hexagonal tricobalt nitride / DFT (PBEsol) / unit cell volume (8 atoms) 73.80 Å³
Cd6SSe5 [P3m1] / PET-MAD-S 1.6 (machine-learned potential) / conventional cell volume (Z = 1) 338.6 Å³
bismuth trioxide [P-3m1] / r2SCAN+D3(BJ) / volume of the conventional unit cell (Z = 1) 75.73 Å³ / volume per atom 15.15 Å³
In3GaSe3S [Pm] / PET-OMat-S+D3(BJ) (machine-learned potential) / conventional cell volume (8 atoms) 218.4 Å³
indium pyrosilicate [C2/m] / DFT (PBEsol) / unit cell volume 265.2 Å³ / number of atoms in the cell 22
Ba3HfO5 [P4/mmm] / r2SCAN meta-GGA / cell volume V 161.5 Å³ / number of formula units Z 1
alpha-chromium metal / r2SCAN meta-GGA / volume of the unit cell 22.75 Å³ / number of atoms in the cell 2 / volume per atom 11.38 Å³
Li3CuCl4 [R3m] / PET-MAD-S 1.6+D3(BJ) (machine-learned potential) / cell volume (hexagonal axes, 24 atoms) 468.3 Å³
Y2In3N5 [Cmc21] / r2SCAN meta-GGA / unit cell volume 660.0 Å³ / number of atoms in the cell 40
Sn4CGe3 [Amm2] / MACE-MPA-0 (machine-learned potential) / conventional cell volume 412.2 Å³ / number of atoms in the cell 16 / volume per atom 25.77 Å³
Zr4C2O [C2/m] / SevenNet-l3i5 (machine-learned potential) / cell volume V 202.9 Å³ / number of formula units Z 2
Pd4Cu5 [Immm] / HSEsol / unit cell volume (Z = 2) 232.3 Å³
Sc3InO [Pm-3m] / r2SCAN meta-GGA / conventional cell volume (5 atoms) 87.15 Å³
HfNi4S4 [I-42m] / HSE06 hybrid DFT / cell volume 295.7 Å³ / number of formula units Z 2
CoNi2Si6 [Immm] / r2SCAN+rVV10 / unit cell volume 227.5 Å³ / number of formula units Z 2
MgZn2O3 [I-4m2] / rigid-ion Morse (force field) / volume of the unit cell (12 atoms) 141.7 Å³